DFT results

orthorhombic B<sub>10</sub>La<sub>2</sub>Ru (Pbam) by r2SCAN → real part of the relative permittivity at 633 nm 8.9, absorptive part ε<sub>2</sub> of the complex permittivity for 633 nm light 12
cubic BaGa<sub>3</sub>Ru (Pm-3m) by r2SCAN → bare conduction-electron plasma energy E<sub>p</sub> 2.90 eV, lowest bulk plasmon energy 12.47 eV, threshold photon energy ħω_ib for interband absorption 0.50 eV, fraction of incident sunlight absorbed by an opaque specimen 58 %, T<sub>lum</sub> (film thickness 10 nm) 28 %, average imaginary part of the interband relative permittivity (800–2500 nm) 7.4
AlGaAs<sub>2</sub>(112) [zincblende (110)]/AlInAs<sub>2</sub>(112) [zincblende (110)] interface, fit 2 by r2SCAN+rVV10 with dielectric-dependent hybrid r2SCAN band edges (remark: not checked against measurements) → valence band offset E<sub>v</sub>(film) − E<sub>v</sub>(substrate) -0.13 eV, conduction band offset E<sub>c</sub>(film) − E<sub>c</sub>(substrate) 0.14 eV
tetragonal BLiMg<sub>2</sub>Te<sub>4</sub> (I-42m) by B3LYP → ΔH<sub>f</sub> -0.7 eV atom⁻¹
tetragonal C<sub>3</sub>Hf<sub>2</sub>Ti (I4/mmm) by HSE06 → ΔH<sub>f</sub> -1.0 eV atom⁻¹
H as an interstitial at the interface of AlN on GaN(0001), 2.85×10¹⁴ per cm² by HSE06 → energy of an interstitial at the interface relative to the main interface site 0.00 eV, energy of the interstitial configuration in the interior of the AlN layer, measured from the primary interface site 0.00 eV
monoclinic Ge<sub>2</sub>O<sub>6</sub>Si (C2/c), Ge-on-Si antisite defect (Ge<sub>Si</sub>), at the allowed chemical potentials that minimize its formation energy by r2SCAN with HSE06 band edges → formation energy in the 0 charge state with the Fermi level at the valence band maximum 0.26 eV
orthorhombic CoIrMnW (Pmmm) by r2SCAN+SOC → orbital moment μ<sub>L</sub> of Mn for b-axis magnetisation 0.057 μ_B, orbital moment μ<sub>L</sub> of Co for b-axis magnetisation 0.108 μ_B, m<sub>L</sub>(Mn) with spins along the c direction 0.052 μ_B